Simulation summary

According to r2SCAN meta-GGA, Al2 Pd1 Rh1 [P4/mmm] has a volume of the unit cell (4 atoms) of 54.88 Å³ and a volume per atom of 13.72 Å³.
According to r2SCANh, Os2Si3 [Pbcn] has a volume of the unit cell of 555.6 Å³ and a number of atoms in the cell of 40.